Calculated properties

crystal & space group & functional & result \\
\hline
HfTiP2 & P-3m1 & r2SCAN & ⟨q$_{Bader}$⟩(Hf) 1.76 e; ⟨q$_{Bader}$⟩(Ti) 1.52 e; ⟨q$_{Bader}$⟩(P) -1.64 e \\
MoNi$_2$Rh$_6$ & #12 & r2SCAN & ⟨q$_{Bader}$⟩(Mo) 1.01 e; ⟨q$_{Bader}$⟩(Ni) 0.08 e; ⟨q$_{Bader}$⟩(Rh) -0.19 e \\
Mg$_2$CdAs$_2$ & #156 & r2SCAN & ⟨q$_{Bader}$⟩(Mg) 1.63 e; ⟨q$_{Bader}$⟩(Cd) 0.36 e; ⟨q$_{Bader}$⟩(As) -1.81 e \\
RbK2NaBr4 & Cmcm & r2SCAN+rVV10 & ⟨q$_{Bader}$⟩(Rb) 0.86 e; ⟨q$_{Bader}$⟩(K) 0.84 e; ⟨q$_{Bader}$⟩(Na) 0.86 e; ⟨q$_{Bader}$⟩(Br) -0.85 e \\
NiRh$_3$Ge & #63 & r2SCAN & ⟨q$_{Bader}$⟩(Ni) 0.27 e; ⟨q$_{Bader}$⟩(Rh) -0.25 e; ⟨q$_{Bader}$⟩(Ge) 0.48 e \\
SrAg$_2$ZnGa & #44 & r2SCAN & ⟨q$_{Bader}$⟩(Sr) 1.42 e; ⟨q$_{Bader}$⟩(Ag) -0.52 e; ⟨q$_{Bader}$⟩(Zn) -0.19 e; ⟨q$_{Bader}$⟩(Ga) -0.20 e \\
Zr$_3$Rh$_2$Pd & #65 & r2SCAN & ⟨q$_{Bader}$⟩(Zr) 1.55 e; ⟨q$_{Bader}$⟩(Rh) -1.63 e; ⟨q$_{Bader}$⟩(Pd) -1.38 e \\
LiYGa$_4$ & #187 & r2SCAN & ⟨q$_{Bader}$⟩(Li) 0.87 e; ⟨q$_{Bader}$⟩(Y) 1.56 e; ⟨q$_{Bader}$⟩(Ga) -0.61 e \\